First-principles data

r2SCAN run on W2Si3Ge (Amm2) finished: unit-cell volume = 166.0 Å³, number of atoms in the cell = 12